First-principles data

AMSET without the carriers' screening of phonons (r²SCAN's bands fitted to HSE06's, with spin-orbit coupling) predicts that ordered ZnTe₀.₅S₀.₅ [Cm, no. 8] has a μp at 900 K from AMSET of 11 cm²/Vs, a maximum p-type power factor at 900 K from AMSET of 11.9 μW/(cm K²), a p-type Seebeck coefficient S (10¹⁹ cm⁻³, 900 K, AMSET) of 451 μV K⁻¹, a maximum p-type thermoelectric figure of merit at 900 K (assumed κL) of 0.75, an AMSET-calculated p-type mobility at 900 K along the axis with the second-highest mobility of 3 cm²/Vs and a Fröhlich scattering rate for holes in the pristine material at 900 K of 240.6 per ps.
r²SCAN+rVV10 predicts that Pm3̄m ScPt₃(111) on P6₃/mmc MoS₂(0001) has a shortest film–substrate distance of 2.42 angstrom and an interface dipole of 0.13 eV.
r2SCAN meta-GGA predicts that RbRhS2 [R3m] has a bulk modulus K of 71 GPa.
r²SCAN+U+rVV10 shifted to the HSE06 gap gives Br₆CrGe₂ [C2/m, no. 12] a principal refractive index at 589 nm (29° from a) of 2.14, a refractive index n for 589 nm light polarised at 33° to the c axis of 2.28 and a refractive index along the b axis at 589 nm of 2.28.
DFT-LDA predicts that CoGa₂Ni [P4/mmm, no. 123] (3 + 3 superlattice) has a calculated energy band gap of 0.00 eV.
r2SCAN meta-GGA gives the neutral O vacancy (V_{O}) in A-type O₃Y₂ [P3̄m1, no. 164] (site 1a at 0 0 0, O-rich) a formation energy before relaxation of 6.76 eV and a change in total magnetic moment of 0.0 μ_B.
r2SCAN meta-GGA gives HfMo₂O₅ [C2/c, no. 15] a crystal density of 8.12 g/cm³, a formation energy with respect to competing phases of 93 meV per atom and an atomization energy per atom of 6.50 eV per atom.
r²SCAN+rVV10 gives Br₃Ce₂H₂I [P3m1, no. 156] a mean Bader basin volume V_Bader of Ce of 19.6 Å3, a mean Bader basin volume V_Bader of H of 8.3 Å3, a mean Bader basin volume V_Bader of I of 42.4 Å3 and a mean Bader basin volume V_Bader of Br of 35.7 Å3.
HSE06 hybrid DFT predicts that NiUO4 [Imma] has a calculated energy band gap of 3.27 eV.
r2SCAN meta-GGA gives EuN₇Si₄Y [P6₃mc, no. 186] a Pugh ratio (K/G) of 1.70, a longitudinal speed of sound of 8.23 km s⁻¹, a shear sound velocity of 4.72 km s⁻¹, a mean acoustic wave velocity of 5.25 km s⁻¹, a Debye temperature of 686 K and a minimum lattice thermal conductivity κ_min of 1.9 W m-1 K-1.
DD-RSH-CAM gives CaO₆Ta₂ [Imm2, no. 44] a calculated energy band gap of 5.12 eV. Experiment gives CaO6Ta2 (phase not stated) a band gap of 4.0 eV.
r2SCAN meta-GGA gives CaMg3Rh7P6 [R-3m] a bulk modulus K of 157 GPa.
r2SCAN meta-GGA predicts that FrI₄K₃ [Cmmm, no. 65] has a lowest ω_opt(Γ) (< 0 if imaginary) of 24.43 cm⁻¹.
N12 predicts that the (010) surface plane of AsIn₅N₂Sb₂ [Cm, no. 8] (4.0 Å film) has a surface ionisation energy of 4.75 eV.
r²SCAN+rVV10 with HSE06 band edges predicts that a H interstitial (Hᵢ) in AlCuP₂Se₆ [R3, no. 146] has an ε(+1/−1) − Ev of 1.19 eV and an Ec − ε(+1/−1) of 1.08 eV.
r²SCAN+U gives Cl₂Cr₃F₆K₂ [P2₁/c, no. 14] a ΔE_hull of 0.0 meV per atom and a crystal density of 3.03 g/cm³.
r²SCAN+rVV10 gives P6₃mc BeO(112̄0) on Im3̄m W(100) (remark: this method missed its lab check) an out-of-plane optical permittivity ε∞,⊥ of the film of 2.95.
r²SCAN+U predicts that BiCoFeO₅ [Pbam, no. 55] has a bulk modulus K of 165 GPa.
r2SCAN meta-GGA gives hexagonal GaInO₃ [P6₃/mmc, no. 194] (-2.25% uniaxial strain along [11-20]) a lowest ω_opt(Γ) (< 0 if imaginary) of 84.83 cm⁻¹, a direction-averaged optical dielectric constant of 4.074 and a direction-averaged n(0) of 2.018.
HSE06 hybrid DFT predicts that CaILuO₆ [P3̄1c, no. 163] has a calculated energy band gap of 4.58 eV.
r2SCAN meta-GGA predicts that O₈Sr₆Th [Fm3̄m, no. 225] has a cell volume per atom of 18.5 Å^3/atom.
r²SCAN+rVV10 with HSE06 band edges predicts that Se replacing Te (Se_{Te}) in Al₂Te₅ [C2/m, no. 12] (site 4i at 0.18 0 0.61, in the growth that favours it most) has a formation energy in the +2 charge state with the Fermi level at the valence band maximum of 0.67 eV and a formation energy in the 0 charge state with the Fermi level at the valence band maximum of 0.13 eV.
r2SCAN meta-GGA gives F₅LiNaRh [C2/c, no. 15] an electric field gradient Vzz at Na of 1.50 ×10²¹ V/m², a Na quadrupolar asymmetry parameter ηQ of 0.67, an absolute value of eQV_zz/h at the sodium nucleus of 3.77 MHz, a highest nuclear quadrupole resonance frequency of sodium of 2.02 MHz, an electric field gradient Vzz at Li of 0.061 ×10²¹ V/m² and a Li quadrupolar asymmetry parameter ηQ of 0.71.
r²SCAN+rVV10 predicts that amorphous Si58Al35Ca7 oxynitride with 14% N (remark: a learned potential made the glass) has a mass per unit volume of 2.627 g/cm³, a modulus of elasticity in tension of 100.799 GPa, an average cation coordination number of 4.273, an avg. bond length of 1.792 angstrom and an energy of formation ΔEf of -2.773 eV per atom.
r2SCAN meta-GGA gives B₁₈Ba₂Ca [P4/mmm, no. 123] a volume-normalized absorption cross section of a small nanosphere in water (400–700 nm) of 4.6 μm²/μm³ and a volume-normalized absorption cross section of a small nanosphere in water (700–1350 nm) of 0.09 μm²/μm³.
r²SCAN+U gives Cl₆NaTlU [P3̄1c, no. 163] a cell volume per atom of 32.9 Å^3/atom.
r2SCAN meta-GGA predicts that Al₅Mn₂Ta [I4/mmm, no. 139] has a formation energy per atom of -0.31 eV per atom.
r2SCAN meta-GGA predicts that CoZn [P4/mmm, no. 123] has a cell volume per atom of 12.1 Å^3/atom.
r²SCAN shifted to the HSE06 gap + SOC predicts that Ba3PbO4 [C2/m] has a principal refractive index at 589 nm (5° from a) of 2.17, a refractive index along the b axis at 589 nm of 2.19 and a 589 nm index of refraction with vibration direction nearly normal to (001) of 2.22.
r²SCAN+rVV10 predicts that CdSe [P63/m] (at 300 K) has a median group velocity of heat-carrying phonons along the direction of highest thermal conductivity of 1.0 km s⁻¹ and a median lifetime of phonons carrying heat along the best-conducting direction of 8.7 ps.
r²SCAN0 gives Cs [Fm-3m] an a of 7.945 angstrom.
HSE06 hybrid DFT gives the (001) surface plane of As₂MgPd₇Sb₂ [C2/m, no. 12] (15.0 Å film) (remark: doubtful: it includes the strain energy of another functional's geometry) a specific surface energy of 1.23 J m⁻².